With r²SCAN, we obtain for TiCuSi in Pnma a mean linear CTE at 300 K of 9.9 ×10⁻⁶ K⁻¹, a linear thermal expansivity α averaged over the range 300–1000 K of 10.9 ×10⁻⁶ K⁻¹, a coefficient of thermal expansion at 300 K in the full quasiharmonic approximation of 10.3 ×10⁻⁶ K⁻¹, an electronic contribution to the thermal expansion coefficient of 0.2 ×10⁻⁶ K⁻¹, a mean Gruneisen coefficient γ(300 K) of 1.70 and an isochoric temperature derivative of pressure at 300 K of 4.6 MPa/K.